- InNi$_{16}$La$_{2}$ in R3m, no. 160: r2SCAN meta-GGA volume of the unit cell (hexagonal axes, 57 atoms) 749.6 Å³, volume per atom 13.15 Å³
- Ni$_{3}$MnTe$_{3}$Se in R3m, no. 160: MACE-MPA-0 (machine-learned potential) cell volume V (hexagonal axes) 527.3 Å³, number of atoms in the cell 24
- Sn$_{2}$Na$_{2}$S$_{3}$ in C2/m, no. 12: r²SCAN+rVV10 unit-cell volume 359.5 Å³, number of formula units Z 2, volume per atom 25.68 Å³
- Bi$_{3}$SbO$_{2}$S$_{4}$ in Cm, no. 8: r2SCAN meta-GGA volume of the unit cell (20 atoms) 474.6 Å³
- Mn$_{6}$SiGe$_{3}$ in R3m, no. 160: PET-OMat-S (machine-learned potential) unit-cell volume (hexagonal axes) 406.0 Å³, number of formula units Z 3
- WSiC2 in P63mc: DFT (PBE) unit cell volume (8 atoms) 94.20 Å³
- InKS in Pnma, no. 62: r2SCAN meta-GGA conventional cell volume (Z = 4) 328.8 Å³
- NiPt$_{2}$Pd$_{3}$Si$_{3}$ in Pm, no. 6: SevenNet-l3i5 (machine-learned potential) cell volume (9 atoms) 126.3 Å³